[DFT-r2SCAN] rhombohedral Ga3BP4 (R3m, no. 160): directional harmonic mean hole mass ⟨1/mh*⟩⁻¹ = 0.238 m0
[DFT-r2SCAN] orthorhombic SrMgSn (Pnma, no. 62), neutral magnesium vacancy defect, in the magnesium-rich limit: unrelaxed defect formation energy = 1.52 eV, Δμ_tot = 0.0 μB
[DFT-r2SCAN] orthorhombic Ta12Sn3Sb (Pmmm, no. 47), 121Sb Mössbauer spectrum: Sb Mössbauer isomer shift with respect to InSb = 3.71 mm/s, eQV_zz(Sb) = 0.29 mm/s, Vzz(Sb) = -0.67 ×10²¹ V/m², (Vxx − Vyy)/Vzz at the Sb site = 0.63
[DFT-r2SCAN] rhombohedral Bi2CdTcO6 (R3, no. 146): E_hull = 40 meV atom⁻¹, cohesive energy (E_coh) = 4.26 eV/atom, crystal density = 8.59 g/cm^3, SOC-corrected formation energy = -1.275 eV/atom
[DFT-r2SCAN] tetragonal LaAu3In4(100) (P4/mmm, no. 123), top layer a half layer of Au2In2, then LaAuIn2: surface energy σ = 0.9 J m-2
[DFT-r2SCAN] Y2ScZr (Amm2): shortest Sc–Zr bond length = 3.01 angstrom, shortest Y–Sc bond length = 3.33 angstrom, shortest Y–Zr bond length = 3.38 angstrom
[DFT-PBEsol] cubic BaCa2Mg (Fm-3m, no. 225): ΔHf = 0.0 eV/atom
[DFT-r2SCAN] hexagonal CaCu3Al2 (P6/mmm, no. 191): σ_abs/V for a small spherical nanoparticle in water at λ = 400–700 nm = 25 μm²/μm³, σ_abs/V for a small spherical nanoparticle in water at λ = 700–1350 nm = 4.7 μm²/μm³